DFT results

1. Al$_6$MoZr [P4/mmm, #123], partner: Al(001), face: (0 0 1): r2SCAN+rVV10 work of adhesion to Al(001) (r2SCAN+rVV10) 3.61 J m-2